DFT results

compound; symmetry; functional; result
HfInRhRu; F-43m, no. 216; HISS; "conventional cell volume 260.3 Å³; number of atoms in the cell 16"
Ca2Pt4Si3Sn; P-4m2, no. 115; r²SCAN; cell volume V (10 atoms) 184.9 Å³
BaSrMnO4; I4mm; r²SCAN; conventional cell volume (14 atoms) 192.1 Å³
MoSi3C4; Fmm2; GAM; volume of the unit cell (Z = 4) 358.9 Å³
AgAuK2Se2; Amm2, no. 38; LDA; volume of the conventional unit cell (Z = 2) 304.3 Å³
C4HfSi2Zr; P3m1, no. 156; PBEsol; "cell volume V 104.5 Å³; number of formula units Z 1"
C3Ge3PbSi5; P3m1, no. 156; PET-OMAD-S (machine-learned potential); volume of the unit cell (Z = 1) 199.2 Å³
Ce3Sn7; Cmmm, no. 65; r²SCAN; "unit-cell volume 549.6 Å³; number of formula units Z 2"